Computed values

tetragonal Cs2Rb5O2Br3 (space group No. 139) was studied in r²SCAN+rVV10, where its effective hole mass parallel to the ab plane equals 1.1 mₑ.

Within r2SCAN, orthorhombic TlAlTiO4 (space group No. 44) is found to have a hole effective mass along the a axis of 4.1 mₑ, a hole eff. mass (b direction) of 8.1 mₑ and a c-axis hole effective mass of 46 mₑ.

Within r²SCAN+U, triclinic LiLa2CrO6 (space group No. 2) is found to have a hole effective mass mh* at 4° to the [110] axis of 8.8 mₑ and a hole effective mass mh* at 5° to the [1−10] axis of 28 mₑ.

TlMoOI4 (space group C2) was studied in r²SCAN+U+rVV10, where its hole effective mass at 17° from the normal to the ab plane equals 0.52 mₑ, its hole eff. mass (b direction) equals 1.8 mₑ and its hole effective mass at 17 degrees from the crystallographic a direction equals 4.3 mₑ.

Within r2SCAN, Ac5Nb2O12 (space group C2/m) is found to have a hole eff. mass (b direction) of 5.2 mₑ.

tetragonal TmLuCu2O2Se2 (space group No. 99) was studied in r2SCAN, where its effective hole mass parallel to the ab plane equals 0.59 mₑ and its c-axis hole effective mass equals 3.1 mₑ.

Within r²SCAN+U, Tutton salt Tl2Ni(SeO4)2·6H2O is found to have a hole effective mass at 19 degrees from the crystallographic a direction of 3.0 mₑ, a hole eff. mass (b direction) of 7.3 mₑ and a hole effective mass at 19° from the normal to the ab plane of 8.3 mₑ.

monoclinic Li2NpGeSe4 (space group No. 10) was studied in r2SCAN, where its hole effective mass at 4° from the normal to the ab plane equals 0.50 mₑ, its hole eff. mass (b direction) equals 0.51 mₑ and its hole effective mass at 4 degrees from the crystallographic a direction equals 1.1 mₑ.